Computed values

[DFT (r2SCAN)] SrGeSeO₆ [P312]: mean phonon frequency (Sr) = 133 cm-1, mean phonon frequency (Ge) = 287 cm-1, mean phonon frequency (Se) = 334 cm-1, mean phonon frequency (O) = 494 cm-1
[DFT (r2SCAN)] LaLuO3 [Pnma]: mean phonon frequency (La) = 129 cm-1, mean phonon frequency (Lu) = 142 cm-1, mean phonon frequency (O) = 366 cm-1
[r2SCAN+rVV10] K₄CsI₅ [Immm]: mean phonon frequency (Cs) = 61 cm-1, mean phonon frequency (K) = 98 cm-1, mean phonon frequency (I) = 54 cm-1
[DFT (r2SCAN)] olivine-type Mg₂GeS₄: mean phonon frequency (Mg) = 221 cm-1, mean phonon frequency (Ge) = 215 cm-1, mean phonon frequency (S) = 249 cm-1
[DFT (r2SCAN)] Ti2Pt2InBi [I-42d]: mean phonon frequency (Ti) = 214 cm-1, mean phonon frequency (Pt) = 118 cm-1, mean phonon frequency (In) = 146 cm-1, mean phonon frequency (Bi) = 112 cm-1
[DFT (r2SCAN)] Ti₂Al₂BaO₈ [P3̄]: mean phonon frequency (Ba) = 81 cm-1, mean phonon frequency (Al) = 474 cm-1, mean phonon frequency (Ti) = 389 cm-1, mean phonon frequency (O) = 443 cm-1
[DFT (r2SCAN)] La₂S₃O₁₂ [R3̄c]: mean phonon frequency (La) = 134 cm-1, mean phonon frequency (S) = 693 cm-1, mean phonon frequency (O) = 476 cm-1
[r2SCAN+rVV10] Th₂PbRb₂Te₆ [C2/m]: mean phonon frequency (Rb) = 70 cm-1, mean phonon frequency (Pb) = 55 cm-1, mean phonon frequency (Th) = 89 cm-1, mean phonon frequency (Te) = 91 cm-1